compound & symmetry & case & functional & remark & result \\
\hline
Al1 Au1 Pd1 & P$\bar{6}$2m, No. 189 & - & DFT (r2SCAN) & - & ε$_{1}$ at 633 nm -6.7; ε$_{2}$ at 633 nm 28 \\
I6 Li3 Y1 & C2, No. 5 & - & r²SCAN+SOC & - & spin splitting ΔE$_{VB}$ 0.00 meV; conduction band spin-splitting energy 0.00 meV \\
Ga1 In1 S4 Zn1 & I$\bar{4}$, No. 82 & - & PET-OMAD-S (machine-learned potential) & - & lowest optical phonon frequency at Γ (imaginary shown as negative) 85.48 cm^-1 \\
Ge(100) with an epitaxial SrHfO$_{3}$ overlayer, with 0 added O atoms & - & - & r²SCAN with HSE06 band edges & this method failed its lab check & valence band offset (VBO, barrier for holes) 3.19 eV; CBM of SrHfO$_{3}$ above the VBM of Ge 2.68 eV \\
Ca$_{2}$Cr(PO$_{4}$)$_{2}$·2H$_{2}$O & P$\bar{1}$, No. 2 & - & hybrid DFT (HSE06) & - & calculated bandgap energy 4.37 eV \\
Ca1 F6 Ru1 & P312, No. 149 & - & r²SCAN shifted to the HSE06 gap & - & ordinary refractive index at 589 nm 1.59; refractive index for 589 nm light polarised parallel to the c-axis 1.62 \\
Al1 Na1 Se2 & C2/c, No. 15 & biaxially strained by -0.8% in the (001) plane & DFT-PBEsol & - & strain energy 0.506 meV atom⁻¹; average in-plane normal stress (+ tensile, − compressive) -0.294 GPa \\
C$_{5}$H$_{8}$ClN$_{3}$ & C2/m, No. 12 & - & r²SCAN+rVV10 & - & V$_{zz}$ at the Cl nucleus 3.15 ×10²¹ V/m²; electric field gradient asymmetry η at the chlorine nucleus 0.57; modulus of the chlorine nuclear quadrupole coupling e²Qq/h 6.23 MHz; highest nuclear quadrupole resonance frequency of chlorine 3.28 MHz \\
Li4BaMg2 & Cmmm & face: (0 1 0) & r²SCAN+rVV10 & - & surface energy of the most stable (010) termination 0.34 J m-2; work function Φ of the (010) surface (lowest-energy termination) 2.30 eV \\
Ir$_{3}$Co deposited on amorphous HfO$_{2}$ & - & - & r²SCAN with HSE06 band edges & a learned potential made the glass; doubtful & hole Schottky barrier 3.183 eV \\
Ca2 Ga3 Pt4 Sn1 & P$\bar{4}$m2, No. 115 & 119Sn Mössbauer parameters & DFT (r2SCAN) & - & Sn Mössbauer isomer shift with respect to CaSnO$_{3}$ or SnO$_{2}$ 1.61 mm/s; quadrupole splitting (QS) at the Sn site 0.83 mm/s; V$_{zz}$ at the Sn nucleus -10.0 ×10²¹ V/m²; electric field gradient asymmetry η at the tin nucleus 0.00 \\
CaLaMgTaO6 & Pc & - & DFT (r2SCAN) & - & bulk modulus B$_{0}$ 154 GPa \\
Au1 P1 S2 & Pm, No. 6 & - & r²SCAN+rVV10 and r²SCAN & signs depend on the cell's orientation & d$_{31}$ 0.7 pC/N; d$_{32}$ 0.3 pC/N; d$_{33}$ 1.9 pC/N; d$_{35}$ 0.4 pC/N \\
Mo1 S8 W3 & Imm2, No. 44 & biaxially strained by -3% in the (010) plane & SevenNet-0+D3(BJ) (machine-learned potential) & - & strain energy 29.81 meV atom⁻¹; average in-plane normal stress (+ tensile, − compressive) -9.719 GPa \\
AsP3 & Cm & at 600 K & r²SCAN+rVV10 & - & lattice thermal conductivity along the a axis 4.0 W m-1 K-1; LTC along the b-axis 19 W m-1 K-1; lattice thermal conductivity along the c axis 12 W m-1 K-1 \\
Ga2Se2S & Cc & at 600 K & DFT (r2SCAN) & - & lattice thermal conductivity 2.9 W m-1 K-1; lattice thermal conductivity without isotope scattering 2.9 W m-1 K-1; lattice thermal conductivity of a polycrystal with 100 nm grains 1.9 W m-1 K-1; lattice thermal diffusivity α$_{L}$ 1.7 mm²/s; C$_{V}$ 1.66 MJ/(m³ K); heat-capacity-weighted anharmonic linewidth-to-frequency ratio in percent 2.6 \\
Au2 Pd1 Sn4 & R$\bar{3}$m, No. 166 & - & DFT-PBEsol & - & enthalpy of formation -0.27 eV per atom \\
Ca4In5Sn2 & P2/m & - & DFT (r2SCAN) & - & enthalpy of formation -0.47 eV per atom \\
Ca1 In2 Ir1 & Cmcm, No. 63 & - & DFT (r2SCAN) & - & magnetic moment per atom 0.00 μB per atom \\
B1 S3 Sb1 Se1 & P2$_{1}$/c, No. 14 & - & r²SCAN+rVV10 & - & calculated density 3.57 g cm⁻³; formation energy ΔE$_{cp}$ relative to the most competing phases 38 meV atom⁻¹; cohesive energy 3.82 eV per atom \\
amorphous La2Hf2O7 & - & Ce on Hf's site, mean over sites & DFT (r2SCAN) & the same calculation in HSE06 failed its lab check; a learned potential made the glass & E(+1/0) - E$_{VBM}$ 0.19 eV; E(0/-1) - E$_{VBM}$ 2.80 eV \\
Nb2VC3 & P4/mmm & - & PET-OMat-S (machine-learned potential) & - & Hill shear modulus 170.2 GPa; VRH Young's modulus 426.5 GPa; elastic modulus C$_{11}$ 508.8 GPa; elastic modulus C$_{12}$ 217.2 GPa; elastic modulus C$_{13}$ 139.8 GPa; elastic modulus C$_{33}$ 573.9 GPa \\
MnCo2Ir & Pmmm & - & DFT (r2SCAN) & - & calculated density 12.26 g cm⁻³; formation energy ΔE$_{cp}$ relative to the most competing phases 86 meV atom⁻¹; cohesive energy 5.10 eV per atom; D(E$_{F}$) 0.81 per eV per atom \\
Ga4 Mn1 Se8 Zn1 & P$\bar{4}$, No. 81 & T = 600 K & r²SCAN+rVV10 & - & percentage ratio of third-order to harmonic forces under classical thermal sampling 25; four-phonon scattering as a percentage of all scattering of heat-carrying phonons 14; coherences' conductivity κ$_{C}$ as a percentage of total lattice thermal conductivity 5 \\